1. TaNb6Sb [Pm-3]: r2SCAN average net Bader charge per Ta atom -0.30 e, average net Bader charge per Nb atom 0.25 e, average net Bader charge per Sb atom -1.20 e